Formula, Space group, Method, Remark, Result
hcp yttrium, -, CHGNet 0.3.0 (machine-learned potential), -, cell volume V 65.82 Å³; number of atoms in the cell 2
InAgSeS, No. 24, LAK, -, cell volume V (Z = 4) 444.3 Å³
TiZr2S3H3Br3, No. 8, optPBE-vdW, -, cell volume V (24 atoms) 431.1 Å³; volume per atom 17.96 Å³
Tl6Se3I, No. 11, r2SCAN+rVV10, -, cell volume V (Z = 2) 660.2 Å³; volume per atom 33.01 Å³
NdPtIn, Pnma, PBE, -, cell volume V 281.9 Å³; number of formula units Z 4; volume per atom 23.49 Å³
Ge3Si5, Cm, PET-OMAD-S (machine-learned potential), -, cell volume V 334.4 Å³; number of formula units Z 2
SnV, No. 198, HSE06, -, cell volume V (8 atoms) 139.0 Å³; volume per atom 17.37 Å³
WTiN2, No. 123, r2SCAN, -, cell volume V (4 atoms) 39.36 Å³; volume per atom 9.840 Å³
monoclinic wolframite-type copper tungstate, No. 13, PBEsol, not the ground state, cell volume V (12 atoms) 128.3 Å³
TaAl3, P4/mmm, PBEsol, -, cell volume V (4 atoms) 65.60 Å³
Zn3Ti, No. 194, MACE-MPA-0 (machine-learned potential), -, cell volume V 119.5 Å³; number of formula units Z 2
InSr2AsO6, No. 14, r2SCAN, -, cell volume V (20 atoms) 246.0 Å³
AlGa2Sb3, No. 44, LDA, -, cell volume V 340.6 Å³; number of atoms in the cell 12
Li2BiNbS6, R-3, PBEsol, -, cell volume V (hexagonal axes) 615.3 Å³; number of atoms in the cell 30; volume per atom 20.51 Å³
La2SbN, Cmce, r2SCAN+rVV10, -, cell volume V 856.6 Å³; number of formula units Z 8; volume per atom 26.77 Å³
CsCl-type AgLi, No. 221, PET-OMat-S (machine-learned potential), -, cell volume V (Z = 1) 32.20 Å³